DFT results

| compound | symmetry | system | functional | averaged surface energy E_surf [J/m2] | average tensile surface stress (τ_11 + τ_22)/2 [N/m] |
|---|---|---|---|---|---|
| Co2 Cr1 Ga1 | No. 225 | (100) slab, terminated by 2 Co, with CrGa beneath and, on the other side, CrGa-terminated, with 2 Co beneath | r2SCAN | 2.53 | 1.7 |